DFT results

When ordered SrIr₂Sn₁.₅Ge₀.₅ [P4̄m2, #115] is calculated with DFT (r2SCAN), the Sr 4d partial density of states at the Fermi level per eV per Sr atom is 0.36, the Ir 5d partial density of states at the Fermi level per eV per Ir atom is 0.44, the Sn 5s partial density of states at the Fermi level per eV per Sn atom is 0.056, the Sn 5p partial density of states at the Fermi level per eV per Sn atom is 0.33, the Ge 4s partial density of states at the Fermi level per eV per Ge atom is 0.047 and the Ge 4p partial density of states at the Fermi level per eV per Ge atom is 0.49.

When amorphous Nb2Zr2O9 on monolayer WSe2 is calculated with dielectric-dependent PBE0 (remark: a learned potential made the glass; this method failed its lab check), the theoretical band-gap energy of the gate insulator is 5.343 eV.

When Pmc21 AlGaN2(110) [wurtzite (10-10)] on Fd-3m C(100) is calculated with r²SCAN+rVV10, the work of separation is 3.51 J m-2, the shortest nearest-neighbour distance across the interface is 1.52 angstrom and the interface dipole is -1.45 eV.

We ran DFT (r2SCAN) on Y₆CP₂Se₃ [C2/m, #12] and found that its Re(ε) at 633 nm is 6.3 and its imaginary part of the relative permittivity at 633 nm is 2.6.